Computed values

Formula & Space group & Functional & ΔE$_{f}$ [eV atom⁻¹] \\
\hline
Pd1 Sc1 Si1 & No. 62 & r2SCAN & -1.01 \\
As1 S1 Sc1 & No. 129 & PBE & -1.34 \\
Ru2 Ta1 Ti1 & No. 187 & PBEsol & -0.12 \\
Np3Ge5Si2 & Cmmm & r2SCAN & -0.41 \\
CdZnS2 & P63mc & PET-OMat-S (machine-learned potential) & -0.70 \\
N2 Ti1 Zr1 & No. 166 & r2SCAN & -1.89 \\
As5 Ni3 Si1 & No. 31 & r2SCAN & -0.25 \\
F6 Mn1 Tc1 & No. 225 & r2SCAN+U & -2.67 \\
Bi1 La3 S6 & No. 11 & r2SCAN+rVV10 & -2.01 \\
LaZnSbO & P4/nmm & r2SCAN+rVV10 & -1.96 \\
Mg1 Pt1 Si1 & No. 62 & r2SCAN & -0.77 \\
Ti6SeS5 & P-6m2 & PBEsol & -1.52 \\